DFT results

CaO₈PbV₂ in I4̄m2
functional: r2SCAN meta-GGA
unit-cell volume: 313.4 Å³
number of atoms in the cell: 24

ZnIn4Sb4S in R3m
functional: DFT (PBEsol)
cell volume (hexagonal axes): 954.9 Å³
number of formula units Z: 3

BaBi₂S₇Sc₂ in R32
functional: HSE06 hybrid DFT
unit cell volume (hexagonal axes): 1313 Å³
number of atoms in the cell: 36

CdHgS₂ in R3m
functional: PET-OMat-S (machine-learned potential)
unit cell volume (hexagonal axes): 318.6 Å³
number of formula units Z: 3

Zr3Pd2Ni2Bi2Sb2 in Pm
functional: r2SCAN meta-GGA
cell volume V (Z = 1): 229.9 Å³

AgHS in Aem2
functional: HSE06+D3
cell volume (12 atoms): 228.9 Å³

LiRhH3 in Pm-3m
functional: r2SCAN meta-GGA
unit-cell volume: 39.25 Å³
number of formula units Z: 1
volume per atom: 7.850 Å³

MnNbSi in P6̄2m
functional: r2SCAN meta-GGA
unit-cell volume: 129.2 Å³
number of formula units Z: 3